Calculated properties

PBEsol+DMFT run on Co7Ge (Fm-3m) finished: γ = 96.08 mJ/(mol K²)
r2SCAN run on AlZr3B4 (#47) finished: E_hull = 73 meV atom⁻¹, atomisation energy per atom = 6.54 eV/atom, DOS at the Fermi level = 0.26 per eV per atom, γ_band = 4.88 mJ/(mol K²), density = 5.77 g/cm3
r2SCAN run on ZnPrSbO (#129) finished: vibrational entropy at 50 K = 20.0 J/(mol K), vibrational entropy at 100 K = 54.0 J/(mol K), vibrational entropy at 200 K = 105.2 J/(mol K), vibrational entropy at 298 K = 140.0 J/(mol K), vibrational entropy at 600 K = 206.8 J/(mol K), vibrational entropy at 1000 K = 256.8 J/(mol K)
r2SCAN run on In5IrZr (#123) finished: E_hull = 34 meV atom⁻¹, atomisation energy per atom = 3.86 eV/atom, DOS at the Fermi level = 0.42 per eV per atom, γ_band = 6.93 mJ/(mol K²), density = 9.32 g/cm3, spin-orbit-corrected formation energy per atom = -0.314 eV/atom
r2SCAN run on Al8Ru (#139) finished: E_hull = 94 meV atom⁻¹, atomisation energy per atom = 4.07 eV/atom, DOS at the Fermi level = 0.42 per eV per atom, γ_band = 8.91 mJ/(mol K²), density = 3.84 g/cm3
PBEsol+DMFT run on GaPdO2 (#166) finished: γ = 1.544 mJ/(mol K²)
r2SCAN run on GaLa2SbO7 (#74) finished: Cv (T = 50 K) = 34 J/(mol K), Cv (T = 100 K) = 92 J/(mol K), Cv (T = 200 K) = 176 J/(mol K), Cv (T = 298 K) = 218 J/(mol K), Cv (T = 600 K) = 257 J/(mol K), Cv (T = 1000 K) = 268 J/(mol K)
r2SCAN run on Co4LaCaSi2 (#187) finished: E_hull = 82 meV atom⁻¹, atomisation energy per atom = 4.63 eV/atom, DOS at the Fermi level = 0.59 per eV per atom, γ_band = 11.12 mJ/(mol K²), density = 5.34 g/cm3
PBEsol+DMFT at 600 K with a fixed double counting run on Ti6GeN (#166) finished: minimum of the magnetic-ion character at the VBM and at the CBM (DMFT, 0 if gapless or if the gap is set by a wide band) = 0.00 %, electronic heat capacity coefficient by DMFT = 10.96 mJ/(mol K²)
r2SCAN run on ScZrIrCu (F-43m) finished: E_hull = 31 meV atom⁻¹, atomisation energy per atom = 5.84 eV/atom, DOS at the Fermi level = 0.72 per eV per atom, γ_band = 6.76 mJ/(mol K²), density = 9.46 g/cm3, spin-orbit-corrected formation energy per atom = -0.659 eV/atom
r2SCAN run on Co6FeTi5 (#71) finished: E_hull = 14 meV atom⁻¹, atomisation energy per atom = 5.07 eV/atom, DOS at the Fermi level = 0.49 per eV per atom, γ_band = 13.9 mJ/(mol K²), density = 6.90 g/cm3
r2SCAN+rVV10 run on Hf2USe6 (#12) finished: E_hull = 49 meV atom⁻¹, atomisation energy per atom = 5.44 eV/atom, DOS at the Fermi level = 0.28 per eV per atom, γ_band = 5.85 mJ/(mol K²), density = 7.19 g/cm3, spin-orbit-corrected formation energy per atom = -1.490 eV/atom